DFT results

Task: estimate the r²SCAN (on a learned potential's structures, which DFT didn't relax again where its forces were small, with any size correction from that potential's own relaxations) result for trigonal Ba8Hf3Ta4O24 in P-3m1, No. 164.
Answer: interstitial Cu migration barrier along the lowest-energy path 1.43 eV

Q: What does r²SCAN (on a learned potential's structures, which DFT didn't relax again where its forces were small, with any size correction from that potential's own relaxations) give for orthorhombic Ba2CdSnO5 in Ima2, No. 46 (ion: Cu, by: interstitial, directions: 1) (remark: here with no correction for the supercell's size)?
A: The interstitial Cu migration barrier along the lowest-energy path is 1.09 eV.